Calculated properties

Q: What does r2SCAN+rVV10 give for CsLiMnTe2 (I-4m2)?
A: The Li–Te nearest-neighbor distance is 2.76 Å, the Mn–Te nearest-neighbor distance is 2.76 Å and the Cs–Te nearest-neighbor distance is 3.94 Å.

Task: estimate the r2SCAN meta-GGA result for LaScNi2 (Amm2).
Answer: NN Ni–Ni separation 2.59 Å, Sc–Ni nearest-neighbor distance 2.64 Å and La–Ni nearest-neighbor distance 2.74 Å

Q: What does r2SCAN+rVV10 give for C₁₀H₁₂Cl₂CuO₆ (C2/c, no. 15)?
A: The H–O nearest-neighbor distance is 0.97 Å, the H–C nearest-neighbor distance is 1.09 Å, the C–O nearest-neighbor distance is 1.26 Å, the NN C–C separation is 1.39 Å, the C–Cl nearest-neighbor distance is 1.72 Å and the Cu–O nearest-neighbor distance is 1.96 Å.

Q: What does r2SCAN+rVV10 give for C₁₄H₁₅ClCuN₂O₇ (P1̄, no. 2)?
A: The H–O nearest-neighbor distance is 0.97 Å, the H–C nearest-neighbor distance is 1.08 Å, the C–O nearest-neighbor distance is 1.22 Å, the N–C nearest-neighbor distance is 1.34 Å, the NN C–C separation is 1.38 Å and the N–Cu nearest-neighbor distance is 1.96 Å.

Q: What does r2SCAN meta-GGA give for Hf2Cu3 (I4/mmm)?
A: The NN Cu–Cu separation is 2.58 Å and the Hf–Cu nearest-neighbor distance is 2.75 Å.

Q: What does r2SCAN meta-GGA give for intermetallic Sc₃AgAl₂ (P4/mmm, no. 123)?
A: The Sc–Al nearest-neighbor distance is 2.93 Å and the Sc–Ag nearest-neighbor distance is 2.95 Å.

Task: estimate the r2SCAN meta-GGA result for radium gadolinium niobium oxide (Ra₂GdNbO₆) (Fm3̄m, no. 225).
Answer: Nb–O nearest-neighbor distance 2.01 Å, Gd–O nearest-neighbor distance 2.29 Å and Ra–O nearest-neighbor distance 3.04 Å

Q: What does r2SCAN+U give for FeNiMgLaO₆ (Pc, no. 7)?
A: The Fe–O nearest-neighbor distance is 1.87 Å, the Ni–O nearest-neighbor distance is 1.96 Å, the Mg–O nearest-neighbor distance is 2.15 Å and the La–O nearest-neighbor distance is 2.34 Å.